Sn₄SSe₃ (C2/m) (-2.4% strain applied along the [001] axis) was studied in PET-MAD-S 1.6 (machine-learned potential), where its volume equals 27 Å³/atom.
ZrTaS₂Te₂ (P3m1) (-2.4% strain applied along the [11̄00] axis) was studied in SOGGA, where its density of states within about 0.2 eV of the Fermi level equals 0.578 states/eV per atom.
Within r2SCAN meta-GGA, Li₃CeBi₂ (P3̄m1) (biaxial ε∥ = -0.75%, (101̄0) plane) is found to have a largest spin moment on one atom of 1.053 μB, an energy relative to the unstrained cell of 0.737 meV/atom and a mean in-plane stress, positive in tension of -0.658 GPa.
Si incorporated on the Ga sublattice (Si_{Ga}) in GaAlO₃ (R32) (optimal growth conditions for forming the defect) was studied in r2SCAN with HSE06 band edges, where its formation energy with Fermi level in mid gap equals 0.30 eV.
CuFeO(PO₄) (Pnma) was studied in r2SCAN+U (remark: without LO-TO splitting), where its highest zone-center phonon equals 1127 cm-1.
The (001) surface of Sb₄Se₃S₃ (P2₁/m) (top layer Se, then Sb and Se, from the bulk band edges) was studied in r2SCAN+rVV10, where its surface ionization energy equals 5.4 eV.
Within r2SCAN meta-GGA, LaGeBO5 (P31) is found to have a field gradient Vzz (La) of -17.2 ×10²¹ V/m², a field gradient's asymmetry (La) of 0.31, a quadrupole coupling size (La) of 85.6 MHz, a highest NQR line (La) of 18.2 MHz, a field gradient Vzz (Ge) of -10.3 ×10²¹ V/m² and a field gradient's asymmetry (Ge) of 0.90.
Within DD-RSH-CAM, Li incorporated on the Ca sublattice (Li_{Ca}) in Ca₄Al₂Si₂O₁₁ (C2) (position 2a, x/a = 0, y/b = 0, z/c = 0) (remark: further charges may be stable) is found to have a transition level above valence band (0/-1) of 2.17 eV and a transition level below conduction band (0/-1) of 6.21 eV.
V4O5F7 (P1) was studied in r2SCAN+U, where its mean Bader charge (V) equals 2.33 e, its mean Bader charge (O) equals -0.88 e and its mean Bader charge (F) equals -0.70 e.
Within r2SCAN meta-GGA, ZnZrPd₂ (P6₃/mmc) is found to have a formation energy of -0.7 eV/atom.
Within r2SCAN+rVV10 with HSE06 band edges, As incorporated on the S sublattice (As_{S}) in Ga₂TeS₄ (I4/m) (optimal growth conditions for forming the defect) is found to have a formation energy with Fermi level in mid gap of 1.40 eV.
Within HSE06 hybrid DFT, NiGe2O5 (P-1) (remark: the magnetic order is undecided) is found to have a largest atomic moment of 1.70 μB, a magnetisation of 0.00 T and a lead of parallel spins over the best other order of -8 meV per magnetic atom.
Within r2SCAN+rVV10, K3ErCl6 (P21/c) is found to have a formation energy of -2.5 eV/atom.
Within GGA-PBEsol, Mn₃Cu (Pm3̄m) is found to have a magnetic moment of 0.3 μB/atom.
Within r2SCAN meta-GGA, TiCoB (P6̄2m) is found to have a shear modulus of 180 GPa, a Young's modulus of 435 GPa, a Poisson ratio of 0.21, a density of 6.44 g/cm³, a hydrostatic bulk modulus of 251 GPa and a universal anisotropy index of 0.07.
Within r2SCAN meta-GGA, ScGaO₃ (C2/c) is found to have a band gap's slope at 300 K (by thermal expansion) of -0.11 meV/K, a band gap's zero point shift (by thermal expansion) of -46 meV and a band gap's shift at 300 K (by thermal expansion) of -62 meV.
Within r2SCAN meta-GGA, Ni₅PdAl₆ (Cmmm) is found to have a mean Bader charge (Ni) of -1.76 e, a mean Bader charge (Pd) of -2.25 e and a mean Bader charge (Al) of 1.84 e.
silver tellurate (C2/m) (T/K = 600) was studied in r2SCAN meta-GGA, where its median speed (heat carriers along the worst direction) equals 1.4 km/s and its median lifetime (heat carriers along the worst direction) equals 2.9 ps.
Within HSE06 hybrid DFT, Cl on O's site in amorphous Si4O5N2 (mean over sites) (remark: this method failed its lab check in oxides; a learned potential made the glass; HSE06 spreads holes too much in silica; only 1 of 6 sites gave a value) is found to have an effective correlation energy U (charge 0) of 0.05 eV.
Within GGA-PBEsol, Ti₃W₂Al (P4/mmm) is found to have a lowest optical phonon at the zone centre (negative if imaginary) of 96.45 cm⁻¹, a resistivity from phonons at 300 K (in the basal plane) of 18.81 μΩ cm, a resistivity from phonons at 300 K (along c) of 104.3 μΩ cm, an electron-phonon coupling constant λ of 0.698 and an electrons' mean free path at 300 K of 3.491 nm.
Within HSE06 hybrid DFT, a Si–N defect pair (Si_{Sc}–N_{O}) in cubic scandium(III) oxide is found to have a net spin moment (charge -2) of 0 μB.
Within PET-OMat-S (machine-learned potential), zinc silicon nitride (R3̄m) is found to have a volume of 9 Å³/atom.
Within r2SCAN+rVV10, Ba₄RhAsBr₂ (P2/m) is found to have a hole mass (along b) of 1.3 m_e, a hole mass (at 19° from a) of 4.8 m_e and a hole mass (at 19° from the normal to the ab plane) of 9.1 m_e.
Within r2SCAN meta-GGA, NaErSe₂ (R3̄m) is found to have a percent change of axes for 1 percent of volume (a) of 0.26 and a percent change of axes for 1 percent of volume (c) of 0.49.